Q: What does r2SCAN+rVV10 with HSE06 band edges give for a cubic Li₂Se(111)/tetragonal KInTe₂(100) junction?
A: The valence band lineup (Li₂Se measured from KInTe₂) is 0.604 eV and the conduction band lineup (Li₂Se measured from KInTe₂) is 2.67 eV.

Q: What does r²SCAN give for Ca₂MnCu₃Ge₄ (P4̄m2)?
A: The unscreened plasma frequency is 5.00 eV, the rms Fermi velocity ⟨v_F²⟩^(1/2) is 7.04 ×10⁵ m/s, the figure of merit ρ_0λ is 15.5 ×10⁻¹⁶ Ω m², the lowest free-carrier plasma energy is 3.53 eV, the maximum plasma energy ħω_p is 5.59 eV and the resistivity scaling figure of merit ρλ for the best axis is 12.5 ×10⁻¹⁶ Ω m².

Task: estimate the r2SCAN+U result for CaLaMnSnO₆ (P1).
Answer: Bader partial charge averaged over Ca sites 1.61 e, Bader partial charge averaged over La sites 2.16 e, Bader partial charge averaged over Mn sites 1.84 e, Bader partial charge averaged over Sn sites 2.53 e and Bader partial charge averaged over O sites -1.36 e

Q: What does r2SCAN with HSE06 band edges give for the Al_In defect in bixbyite diindium trioxide (8a site at (0, 0, 0))?
A: The (+/0) CTL above the VBM is 0.55 eV and the (+/0) CTL below the CBM is 2.05 eV.

Q: What does r2SCAN with HSE06 band edges give for the Hᵢ defect in Sr₃O(CO₄) (I4/mcm) (at the allowed chemical potentials that minimize its formation energy)?
A: The ΔH_f (E_F = E_VBM + E_g/2) is 1.99 eV.

Q: What does r²SCAN give for the (110) surface of SrIr4B4 (P42/n) (ending in half a plane of Sr over B)?
A: The outward displacement of the outermost Sr atoms relative to the slab centre is 0.00 Å.

Task: estimate the r²SCAN result for Ru₅B₂ (Cm).
Answer: mean atomic volume 12 Å³ per atom

Q: What does r2SCAN+rVV10 give for AgAu2GaTe4 (I-42m)?
A: The unscreened plasma frequency is 3.51 eV, the rms Fermi velocity ⟨v_F²⟩^(1/2) is 4.98 ×10⁵ m/s, the figure of merit ρ_0λ is 22.1 ×10⁻¹⁶ Ω m², the lowest free-carrier plasma energy is 3.28 eV, the maximum plasma energy ħω_p is 3.61 eV and the resistivity scaling figure of merit ρλ for the best axis is 20.3 ×10⁻¹⁶ Ω m².